Calculations on Ga2CO (P3m1) with MACE-MPA-0 (machine-learned potential) yield a cell volume V (Z = 1) of 50.75 Å³.
With r²SCAN, we obtain for ScTiN₂ (No. 12) a unit cell volume of 165.0 Å³, a number of formula units Z of 4 and a volume per atom of 10.31 Å³.
With r²SCAN, we obtain for TiNi₆Si (No. 123) a unit-cell volume of 87.12 Å³ and a number of formula units Z of 1.
Calculations on Sr₂AgO₂Br (No. 166) with r2SCAN+D3(BJ) yield a unit cell volume (hexagonal axes) of 410.9 Å³ and a number of atoms in the cell of 18.
With PET-OMat-S (machine-learned potential), we obtain for KScHf₂O₆ (No. 25) a cell volume of 140.2 Å³ and a number of atoms in the cell of 10.
With r²SCAN, we obtain for SrCaSi₂ (No. 26) a cell volume V of 205.7 Å³, a number of formula units Z of 2 and a volume per atom of 25.71 Å³.
Calculations on La₂TiBiO₆ (No. 123) with PET-OMat-S (machine-learned potential) yield a unit cell volume of 151.6 Å³, a number of formula units Z of 1 and a volume per atom of 15.16 Å³.
With r²SCAN, we obtain for Ru₂PtSiP (No. 156) a volume of the conventional unit cell of 71.85 Å³, a number of atoms in the cell of 5 and a volume per atom of 14.37 Å³.
Calculations on CsAg₂As (No. 129) with r²SCAN yield a volume of the unit cell (Z = 2) of 252.6 Å³.
Calculations on HgZn₇S₆Te₂ (No. 156) with r²SCAN yield a conventional cell volume of 359.7 Å³ and a number of formula units Z of 1.
Calculations on C₂₈H₂₂Cl₄O₄ (No. 2) with r2SCAN+rVV10 yield a unit-cell volume (Z = 1) of 565.5 Å³ and a volume per atom of 9.750 Å³.
Calculations on LaAgO₂ (No. 166) with r²SCAN yield a cell volume V (hexagonal axes) of 232.5 Å³ and a number of formula units Z of 3.
With WC, we obtain for TlNb4O5F (P4/mmm) a unit-cell volume of 145.8 Å³ and a number of formula units Z of 1.
Calculations on high cristobalite (silicon dioxide) with rigid-ion Morse (force field) yield a volume of the conventional unit cell of 408.3 Å³, a number of atoms in the cell of 24 and a volume per atom of 17.01 Å³.
Calculations on aluminum tetraoxycarbide (Al₄CO₄) (No. 4) with r2SCANh yield a volume of the conventional unit cell of 212.4 Å³, a number of atoms in the cell of 18 and a volume per atom of 11.80 Å³.
Calculations on MgSc2B6 (P6/mmm) with r2SCAN+SOC yield a unit cell volume of 89.24 Å³, a number of atoms in the cell of 9 and a volume per atom of 9.915 Å³.
With SevenNet-l3i5 (machine-learned potential), we obtain for Hg2Ge2PAs3 (Pc) a cell volume V (16 atoms) of 412.3 Å³ and a volume per atom of 25.77 Å³.
With r²SCAN, we obtain for NbNi (No. 123) a volume of the unit cell of 28.05 Å³ and a number of formula units Z of 1.
Calculations on Dy₂PtSi₃ (No. 69) with r²SCAN yield a cell volume V (48 atoms) of 928.3 Å³ and a volume per atom of 19.34 Å³.
Calculations on HfZr₂CN₂ (No. 156) with r²SCAN yield a unit cell volume (Z = 1) of 73.42 Å³.
Calculations on MgTiPd₂ (No. 225) with GGA-PBE yield a volume of the conventional unit cell of 256.2 Å³ and a number of formula units Z of 4.
With r²SCAN, we obtain for Sc2VW2C5 (P-6m2) a volume of the unit cell (Z = 1) of 107.3 Å³.
Calculations on Rb₂KCu₃As₂ (No. 166) with PET-OMAD-S (machine-learned potential) yield a cell volume (hexagonal axes, 24 atoms) of 619.5 Å³.
With r²SCAN, we obtain for Hf₉Mo₄P (No. 194) a unit cell volume of 553.3 Å³ and a number of atoms in the cell of 28.